Calculated properties

According to r²SCAN, Cs₈Ga₅H₁₅ (space group Fd3̄) has an energy separation ΔE to the next valence band of 0.00 eV.
According to r²SCAN, Pb₅Ge₃O₁₁ (space group P3) has an energy separation ΔE to the next valence band of 0.50 eV.